| Compound | Space group | Theory | Volume of the unit cell [Å³] | Number of formula units Z |
|---|---|---|---|---|
| Pb4NiRb3 | Pmmn | PBE | 658.2 | 2 |